{"compound": "hexagonal barium vanadium sulfide", "method": "r2SCAN + SOC", "vanadium orbital moment m_orb for S ∥ c [Bohr magnetons]": -0.031, "sulfur orbital moment m_orb for S ∥ c [Bohr magnetons]": 0.002, "vanadium orbital moment m_orb for S ∥ a [Bohr magnetons]": -0.017, "sulfur orbital moment m_orb for S ∥ a [Bohr magnetons]": 0.001}
{"compound": "Cr4Cu3S8", "space_group": "R3m, #160", "method": "r2SCAN + SOC", "copper orbital moment m_orb for S ∥ c [Bohr magnetons]": 0.009, "copper orbital moment m_orb for S ∥ a [Bohr magnetons]": 0.013}
{"compound": "La2Co2SnC", "space_group": "Immm", "method": "r2SCAN + SOC", "Co orbital magnetic moment (spin quantization axis along b) [Bohr magnetons]": 0.065, "cobalt orbital moment m_orb for S ∥ a [Bohr magnetons]": 0.058}
{"compound": "Cr2Mo2V3", "space_group": "C2/m, #12", "method": "r2SCAN + SOC", "orbital magnetic moment of molybdenum with spins along [−0.04 0 1] [Bohr magnetons]": -0.002}
{"compound": "InMnSc2", "space_group": "P4/mmm, #123", "method": "r2SCAN + SOC", "indium orbital moment m_orb for S ∥ c [Bohr magnetons]": -0.001}
{"compound": "FeNb4Si", "space_group": "P4/mcc, #124", "method": "r2SCAN + SOC", "niobium orbital moment m_orb for S ∥ c [Bohr magnetons]": -0.003, "iron orbital moment m_orb for S ∥ c [Bohr magnetons]": 0.054, "niobium orbital moment m_orb for S ∥ a [Bohr magnetons]": 0.002, "iron orbital moment m_orb for S ∥ a [Bohr magnetons]": 0.038}
{"compound": "Ni3CoTi8", "space_group": "P4/mmm, #123", "method": "r2SCAN + SOC", "cobalt orbital moment m_orb for S ∥ a [Bohr magnetons]": 0.037}
{"compound": "CoMoHf2", "space_group": "P4/mmm, #123", "method": "r2SCAN + SOC", "cobalt orbital moment m_orb for S ∥ c [Bohr magnetons]": 0.066, "cobalt orbital moment m_orb for S ∥ a [Bohr magnetons]": 0.064}
{"compound": "IrRhCoNb", "space_group": "Pmmm, #47", "method": "r2SCAN + SOC", "cobalt orbital moment m_orb for S ∥ a [Bohr magnetons]": 0.070, "cobalt orbital moment m_orb for S ∥ c [Bohr magnetons]": 0.056}
{"compound": "FeYBN", "space_group": "P4/nmm, #129", "method": "r2SCAN + SOC", "iron orbital moment m_orb for S ∥ c [Bohr magnetons]": 0.037}
{"compound": "RhCoBaAs2", "space_group": "I-4m2, #119", "method": "r2SCAN + SOC", "Co orbital moment for magnetization along [110] [Bohr magnetons]": 0.065, "Co orbital moment for magnetization along [1 −1 0] [Bohr magnetons]": 0.062}
{"compound": "CaCr2HfO6", "space_group": "R3", "method": "r2SCAN + SOC", "hafnium orbital moment m_orb for S ∥ c [Bohr magnetons]": -0.003, "hafnium orbital moment m_orb for S ∥ a [Bohr magnetons]": -0.001}
{"compound": "HfCrPtO6", "space_group": "P4_2nm, #102", "method": "r2SCAN + SOC", "platinum orbital moment m_orb for S ∥ c [Bohr magnetons]": 0.000, "chromium orbital moment m_orb for S ∥ c [Bohr magnetons]": -0.056, "chromium orbital moment m_orb for S ∥ a [Bohr magnetons]": -0.028}
{"compound": "GaNiCoTa", "space_group": "F-43m, #216", "method": "r2SCAN + SOC", "Co orbital moment for magnetization along [1 −1 1] [Bohr magnetons]": 0.068, "Ni orbital moment for magnetization along [1 −1 1] [Bohr magnetons]": 0.023, "Co orbital moment for magnetization along [110] [Bohr magnetons]": 0.073, "Ni orbital moment for magnetization along [110] [Bohr magnetons]": 0.011}
{"compound": "Ir2RuFe", "space_group": "Pmmm, #47", "method": "r2SCAN + SOC", "iron orbital moment m_orb for S ∥ c [Bohr magnetons]": 0.104, "iridium orbital moment m_orb for S ∥ c [Bohr magnetons]": -0.007, "iridium orbital moment m_orb for S ∥ a [Bohr magnetons]": -0.040}
{"compound": "Ga8Co4La", "space_group": "I4/mmm, #139", "method": "r2SCAN + SOC", "cobalt orbital moment m_orb for S ∥ c [Bohr magnetons]": 0.061, "cobalt orbital moment m_orb for S ∥ a [Bohr magnetons]": 0.068}